First-principles data

CaAsO2Cl (P21/m) by r²SCAN with independent particles and HSE06's gap, at 589 nm -> refractive-index anisotropy Δn at 589 nm (when below the direct energy gap) 0.176, refractive index at 589 nm (for photon energies below the direct gap) 1.91